DFT results

Compound, Symmetry, Method, Result
CsYP2Se7, C2, r²SCAN+rVV10, mean Bader atomic volume of cesium 39.9 Å³; mean Bader atomic volume of yttrium 15.6 Å³; mean Bader atomic volume of phosphorus 14.9 Å³; mean Bader atomic volume of selenium 35.4 Å³
Ca2LaIr, Pnma, DFT-r2SCAN, mean Bader atomic volume of calcium 18.1 Å³; mean Bader atomic volume of lanthanum 39.4 Å³; mean Bader atomic volume of iridium 47.5 Å³
Sc5PtCu2, I4/mcm, DFT-r2SCAN, mean Bader atomic volume of scandium 13.0 Å³; mean Bader atomic volume of platinum 40.1 Å³; mean Bader atomic volume of copper 25.2 Å³
cubic praseodymium arsenide, Fm-3m, r²SCAN+rVV10, mean Bader atomic volume of praseodymium 21.3 Å³; mean Bader atomic volume of arsenic 34.5 Å³
Sb11S18, P1, r²SCAN+rVV10, mean Bader atomic volume of antimony 21.2 Å³; mean Bader atomic volume of sulfur 27.8 Å³
hexagonal Sc2O2Se, P63/mmc, DFT-r2SCAN, mean Bader atomic volume of scandium 9.2 Å³; mean Bader atomic volume of oxygen 13.3 Å³; mean Bader atomic volume of selenium 26.7 Å³
monoclinic Li2PbHgF8, C2/m, DFT-r2SCAN, mean Bader atomic volume of lithium 3.3 Å³; mean Bader atomic volume of lead 12.9 Å³; mean Bader atomic volume of mercury 18.8 Å³; mean Bader atomic volume of fluorine 15.0 Å³
monoclinic Tl3Tb2HoS6, C2/m, r²SCAN+rVV10, mean Bader atomic volume of thallium 29.3 Å³; mean Bader atomic volume of terbium 16.1 Å³; mean Bader atomic volume of holmium 15.2 Å³; mean Bader atomic volume of sulfur 28.9 Å³
triclinic C4H12BKO12Sr, P1, r²SCAN+rVV10, mean Bader atomic volume of potassium 19.6 Å³; mean Bader atomic volume of strontium 16.4 Å³; mean Bader atomic volume of hydrogen 2.4 Å³; mean Bader atomic volume of boron 1.2 Å³; mean Bader atomic volume of carbon 5.5 Å³; mean Bader atomic volume of oxygen 16.1 Å³
Sr2Pt3GaGe4, P-4m2, DFT-r2SCAN, mean Bader atomic volume of strontium 17.8 Å³; mean Bader atomic volume of platinum 24.9 Å³; mean Bader atomic volume of gallium 17.4 Å³; mean Bader atomic volume of germanium 17.8 Å³
orthorhombic Zr4GaC2, Cmcm, DFT-r2SCAN, mean Bader atomic volume of zirconium 14.8 Å³; mean Bader atomic volume of gallium 25.3 Å³; mean Bader atomic volume of carbon 15.5 Å³
monoclinic FrCoVF6, C2/m, r²SCAN+U, mean Bader atomic volume of francium 41.3 Å³; mean Bader atomic volume of cobalt 9.1 Å³; mean Bader atomic volume of vanadium 7.7 Å³; mean Bader atomic volume of fluorine 14.4 Å³